Simulation summary

1. In4Se3S3 (Cm): rVV10 cell volume 509.4 Å³, number of atoms in the cell 20
2. Ag$_2$HgSe$_2$ (No. 12): optB86b-vdW conventional cell volume 248.8 Å³, number of formula units Z 2
3. Sr$_2$Pb (No. 225): SCAN volume of the unit cell 517.5 Å³, number of atoms in the cell 12
4. BeInAlTeSe$_3$ (No. 1): r2SCAN+D3(BJ)-ATM unit cell volume 179.0 Å³, number of formula units Z 1
5. CuAg$_3$In$_3$Sn (No. 25): GGA-PBE unit-cell volume (8 atoms) 169.7 Å³, volume per atom 21.21 Å³
6. Cu(CO)(BF₄) (R3m): r2SCAN+U+rVV10 cell volume (hexagonal axes) 380.6 Å³, number of formula units Z 3
7. TiO$_2$-II (No. 60): GFN1-xTB (tight binding) cell volume 109.9 Å³, number of atoms in the cell 12
8. SbB$_5$N$_6$ (No. 155): GFN1-xTB (tight binding) conventional cell volume (hexagonal axes) 368.6 Å³, number of formula units Z 3